When K replacing Ba (K_Ba) in Ba₂Mg₃F₁₀ (C2/m) (4i position, fractional coordinates 0.11, 0, 0.72) is calculated with DFT-HSE06 (remark: further charges may be stable), the acceptor ionization energy (0/−1) is 1.06 eV and the (0/−1) charge transition level below the CBM is 8.42 eV.

We ran r2SCAN with HSE06 band edges on an Ag antisite on the La site (Ag_La) in La₃AgSiS₇ (P6₃) and found that its (−1/−2) charge transition level above the VBM is 1.08 eV and its (−1/−2) charge transition level below the CBM is 1.72 eV.

When F replacing S (F_S) in Zn₄Se₃S (R3m) is calculated with DD-RSH-CAM, the (+1/−1) charge transition level above the VBM is 2.43 eV and the (+1/−1) charge transition level below the CBM is 0.67 eV.

When La replacing Sr (La_Sr) in Sr₄AlNbO₈ (P2₁/c) (reduced coordinates (0.21, 0.22, 0.55), position 4e) is calculated with DFT-HSE06 (remark: further charges may be stable), the (+1/0) charge transition level above the VBM is 4.10 eV and the donor ionization energy (+1/0) is 0.50 eV.

When the vacancy-Be pair (Vac_Sb–Be_Ga) in GaSb is calculated with DFT-HSE06 (remark: the host may rearrange around Be_Ga–v_Sb(-2)), the (0/−2) charge transition level above the VBM is 0.56 eV and the (0/−2) charge transition level below the CBM is 0.19 eV.

When a S vacancy defect (Vac_S) in Ge₂P₂S₆ (Pc) (site 2a: 0.97 0.23 0.55) is calculated with DD-RSH-CAM (remark: further charges may be stable), the (−1/−2) charge transition level above the VBM is 2.71 eV and the (−1/−2) charge transition level below the CBM is 0.49 eV.

When Ag replacing Ti (Ag_Ti) in rutile TiO₂ is calculated with DD-RSH-CAM, the (−2/−3) charge transition level above the VBM is 2.14 eV and the (−2/−3) charge transition level below the CBM is 1.93 eV.

We ran DFT-HSE06 on O on As's site in CuPt-ordered Ga2AsP (R3m) (remark: further charges may be stable) and found that its (+1/−1) charge transition level above the VBM is 1.10 eV and its (+1/−1) charge transition level below the CBM is 0.75 eV.

We ran DD-RSH-CAM on a N antisite on the In site (N_In) in InAl₇N₈ (Cm) and found that its (+2/+1) charge transition level above the VBM is 1.66 eV, its (+2/+1) charge transition level below the CBM is 3.62 eV, its (+1/0) charge transition level above the VBM is 2.98 eV and its donor ionization energy (+1/0) is 2.30 eV.

When N on O's site in Zn2Te3O8 (C2/c) (site 8f at 0.24 0.52 0.46) is calculated with DFT-HSE06, the (+3/+2) charge transition level above the VBM is 0.80 eV and the (+3/+2) charge transition level below the CBM is 3.95 eV.

When a Na vacancy defect (Vac_Na) in KNaSmTaO₅ (P4/nmm) is calculated with r2SCAN with HSE06 band edges (remark: 4f levels left out), the (+3/+2) charge transition level above the VBM is 0.36 eV, the (+3/+2) charge transition level below the CBM is 4.72 eV, the acceptor ionization energy (0/−1) is 1.15 eV and the (0/−1) charge transition level below the CBM is 3.93 eV.

We ran r2SCAN with HSE06 band edges on Ca on Y's site in CaY2S4 (Pnma) (site 4c at 0.39 0.25 0.92) (remark: further charges may be stable) and found that its acceptor ionization energy (0/−1) is 0.30 eV and its (0/−1) charge transition level below the CBM is 2.16 eV.